compound & space group & method & result \\
\hline
F4KLiSn & P2_1/m & r2SCAN meta-GGA & conventional cell volume (14 atoms) 239.5 Å³; volume per atom 17.11 Å³ \\
Be3Nb & R-3m & r2SCAN meta-GGA & conventional cell volume (hexagonal axes) 378.4 Å³; number of formula units Z 9 \\